Calculated properties

r²SCAN run on BaSr2LaPd intermetallic (No. 123) finished: unit cell volume = 223.1 Å³, number of formula units Z = 1
GGA-PBE run on anti-NiAs-type NbN finished: unit cell volume = 42.87 Å³, number of formula units Z = 2
r²SCAN run on La5Mn3N8 (Cmcm) finished: unit cell volume (64 atoms) = 969.0 Å³
PBEsol+U run on HfZrGe2O8 (No. 89) finished: unit cell volume = 123.0 Å³, number of formula units Z = 1
GGA-PBE run on K2MoCl3Br3 (No. 160) finished: unit cell volume (hexagonal axes, Z = 3) = 832.5 Å³
HSE06+D3(BJ) run on AsF3 (No. 33) finished: unit cell volume = 261.8 Å³, number of atoms in the cell = 16, volume per atom = 16.36 Å³
r2SCAN+rVV10 run on rubidium silver zirconium selenide Rb2Ag2ZrSe4 (No. 21) finished: unit cell volume = 529.9 Å³, number of formula units Z = 2, volume per atom = 29.44 Å³
r²SCAN run on LiZnP (F-43m) finished: unit cell volume (Z = 4) = 185.8 Å³
r²SCAN run on BaRu2GeAs (No. 107) finished: unit cell volume (Z = 2) = 211.9 Å³
r²SCAN run on ordered MgSiP0.5Sb0.5As (No. 5) finished: unit cell volume = 387.6 Å³, number of atoms in the cell = 16
HSE run on BaTl2Mo2O8 (R-3m) finished: unit cell volume (hexagonal axes, 39 atoms) = 724.7 Å³, volume per atom = 18.58 Å³
r²SCAN run on CaGeAs (No. 129) finished: unit cell volume (6 atoms) = 145.7 Å³
r²SCAN run on Fe5Co2 (R-3m) finished: unit cell volume (hexagonal axes, 21 atoms) = 241.5 Å³, volume per atom = 11.50 Å³
HSE06+D3 run on InSbSe3 (Cmc21) finished: unit cell volume (20 atoms) = 537.1 Å³
GGA-PBE run on iron nickel boride FeNiB (No. 38) finished: unit cell volume (24 atoms) = 213.6 Å³
r2SCAN+rVV10 run on GaAlSe3 (I41/amd) finished: unit cell volume = 1994 Å³, number of atoms in the cell = 80
r²SCAN run on titanium lead nitride Ti4PbN2 (No. 63) finished: unit cell volume (Z = 4) = 381.3 Å³, volume per atom = 13.62 Å³
GGA-PBEsol run on zirconium titanium oxide ZrTi3O8 (No. 47) finished: unit cell volume = 131.7 Å³, number of formula units Z = 1
r²SCAN run on SrHf5 intermetallic (No. 10) finished: unit cell volume = 151.3 Å³, number of formula units Z = 1, volume per atom = 25.21 Å³
GGA-PBEsol run on TiMo intermetallic (No. 65) finished: unit cell volume (Z = 2) = 61.58 Å³
r²SCAN run on Au2GeMoO6 (No. 129) finished: unit cell volume = 308.6 Å³, number of formula units Z = 2
r²SCAN run on barium titanium ruthenium oxide Ba4TiRuO8 (No. 65) finished: unit cell volume (Z = 2) = 431.7 Å³
r²SCAN run on lanthanum palladium arsenide LaPdAs (No. 63) finished: unit cell volume = 269.4 Å³, number of formula units Z = 4
SevenNet-l3i5 (machine-learned potential) run on WMoRuCo intermetallic (No. 25) finished: unit cell volume = 56.82 Å³, number of formula units Z = 1, volume per atom = 14.21 Å³